| Compound | Space group | Case | Theory | Result | lab value |
|---|---|---|---|---|---|
| TiFe2Si | Fm-3m | (110) surface, 6.0 Å film | PBEsol+DMFT | electronic heat capacity coefficient 16.272 mJ/(mol K²) | - |
| Co7YLa12 | R-3 | - | r²SCAN | energy above the hull (EAH) 118 meV atom⁻¹; cohesive energy of the solid 4.17 eV atom⁻¹; density of states at the Fermi energy 0.86 per eV per atom; unrenormalized Sommerfeld coefficient γ_0 40.4 mJ/(mol K²); crystal density 6.31 g/cm³ | - |
| Fe2Zr6N | P21/c | - | r²SCAN | energy above the hull (EAH) 100 meV atom⁻¹; cohesive energy of the solid 5.79 eV atom⁻¹; density of states at the Fermi energy 0.69 per eV per atom; unrenormalized Sommerfeld coefficient γ_0 14.58 mJ/(mol K²); crystal density 6.79 g/cm³ | - |
| YSr2SbO6 | R-3 | - | r²SCAN | S_vib(50 K) 22 J/(mol K); S_vib(100 K) 71 J/(mol K); S_vib(200 K) 164 J/(mol K); S_vib(298 K) 238 J/(mol K); S_vib(600 K) 392 J/(mol K); S_vib(1000 K) 515 J/(mol K) | - |
| Co3Ti | - | (0001)-oriented slab, about 8 Å thick, with Ta for the outermost Ti | PBEsol+DMFT | electronic heat capacity coefficient 31.872 mJ/(mol K²) | - |
| InZn5Pt6 | Immm | - | r²SCAN | energy above the hull (EAH) 27 meV atom⁻¹; cohesive energy of the solid 4.26 eV atom⁻¹; density of states at the Fermi energy 0.19 per eV per atom; unrenormalized Sommerfeld coefficient γ_0 5.4 mJ/(mol K²); crystal density 15.15 g/cm³; formation energy per atom including spin-orbit coupling -0.570 eV atom⁻¹ | - |
| GaCr4C2P | P-6m2 | - | r²SCAN | energy above the hull (EAH) 43 meV atom⁻¹; cohesive energy of the solid 4.59 eV atom⁻¹; density of states at the Fermi energy 0.54 per eV per atom; unrenormalized Sommerfeld coefficient γ_0 10.16 mJ/(mol K²); crystal density 6.01 g/cm³ | - |
| GaZr2Mg | P4/mmm | - | r²SCAN | energy above the hull (EAH) 117 meV atom⁻¹; cohesive energy of the solid 4.26 eV atom⁻¹; density of states at the Fermi energy 0.84 per eV per atom; unrenormalized Sommerfeld coefficient γ_0 7.88 mJ/(mol K²); crystal density 5.75 g/cm³ | - |
| CaHfB2O6 | R-3 | - | r²SCAN | S_vib(50 K) 9 J/(mol K); S_vib(100 K) 38 J/(mol K); S_vib(200 K) 103 J/(mol K); S_vib(298 K) 160 J/(mol K); S_vib(600 K) 291 J/(mol K); S_vib(1000 K) 405 J/(mol K) | - |
| BaMoSe3 | Pm-3m | - | PBEsol+DMFT | electronic heat capacity coefficient 10.900 mJ/(mol K²) | - |
| PaCeSr2N4 | P2/m | - | r²SCAN | energy above the hull (EAH) 20 meV atom⁻¹; cohesive energy of the solid 5.66 eV atom⁻¹; density of states at the Fermi energy 0.40 per eV per atom; unrenormalized Sommerfeld coefficient γ_0 7.44 mJ/(mol K²); crystal density 7.27 g/cm³; formation energy per atom including spin-orbit coupling -1.540 eV atom⁻¹ | - |
| Au4Sb2Te3 | C2/m | - | r²SCAN+rVV10 | energy above the hull (EAH) 75 meV atom⁻¹; cohesive energy of the solid 3.17 eV atom⁻¹; density of states at the Fermi energy 0.45 per eV per atom; unrenormalized Sommerfeld coefficient γ_0 9.54 mJ/(mol K²); crystal density 10.85 g/cm³; formation energy per atom including spin-orbit coupling -0.019 eV atom⁻¹ | - |
| Pt5Ni5Fe2 | C2/m | - | r²SCAN | energy above the hull (EAH) 46 meV atom⁻¹; cohesive energy of the solid 5.27 eV atom⁻¹; density of states at the Fermi energy 0.73 per eV per atom; unrenormalized Sommerfeld coefficient γ_0 20.5 mJ/(mol K²); crystal density 14.68 g/cm³; formation energy per atom including spin-orbit coupling -0.179 eV atom⁻¹ | - |
| V5Cr2Li5O12 | P1 | - | r²SCAN+U, quasi-harmonic to first order, at constant pressure, with the electrons' part, if any | r2SCAN+U isobaric heat capacity at 300 K 456 J/(mol K) | - |
| Au8PdCr2 | Immm | - | r²SCAN | energy above the hull (EAH) 73 meV atom⁻¹; cohesive energy of the solid 3.52 eV atom⁻¹; density of states at the Fermi energy 0.29 per eV per atom; unrenormalized Sommerfeld coefficient γ_0 7.6 mJ/(mol K²); crystal density 15.44 g/cm³; formation energy per atom including spin-orbit coupling -0.027 eV atom⁻¹ | - |
| NbTe2 | Pa-3 | - | PBEsol+DMFT | electronic heat capacity coefficient 33.12 mJ/(mol K²) | NbTe2 (C2/m): Sommerfeld coefficient 3 mJ/(mol K²) |